crystal, symmetry, theory, result
Sr2La4Sb3N2, I4/mmm, r²SCAN+rVV10, states at the Fermi level 0.26 per eV per atom
Ba₃NdInS₆, "R3̄c, #167", r²SCAN+rVV10 shifted to the HSE06 gap, refractive index at long wavelengths 2.34; electronic permittivity 5.47; refractive index at 589 nm 2.46; birefringence at long wavelengths 0.093; birefringence at 589 nm 0.121; Abbe number 14